## Zr5HfN6 (P-62m, no. 189)
HISS+SOC results
volume of the conventional unit cell: 155.4 Å³
number of atoms in the cell: 12

## SrAuGa (Pnma)
DFT-PBEsol results
unit cell volume (Z = 4): 276.0 Å³

## EuZn2P2 (P-3m1)
DFT-r2SCAN results
cell volume V (5 atoms): 98.35 Å³

## CuCrN4H12O4 (C2/c, no. 15)
r2SCAN+rVV10 results
cell volume V: 722.5 Å³
number of atoms in the cell: 88